First-principles data

With HSE, we obtain for a NaNdO2(001) slab (I41/amd) (5.3 Å film) a surface ionization energy of 4.1 eV.